Calculated properties

- ordered Ga0.5Al0.5Te [Cm], gap: HSE06, wavelength: 589, thickness: 500: r2SCAN+rVV10 with independent particles and HSE06's gap, where absorption reaches 1 per μm threshold energy hν for an absorption coefficient of 1 per micron 2.19 eV
- ordered Ge0.5Si0.5O2 [Cmmm], N-on-O substitution (next to 1 Ge and 2 Si), +1% equibiaxial strain parallel to (001), a {001} plane of the underlying tetragonal lattice, N doping level 12.5%: DFT (PBEsol) (remark: doubtful) largest local magnetic moment (spin contribution) 0.305 Bohr magnetons
- AgSe2 [Pnnm]: linear response in PBEsol electron-phonon coupling constant λ 0.59
- CsO3Cl [R3m], on the lattice of RbO3Cl: r2SCAN meta-GGA me* 1.22 mₑ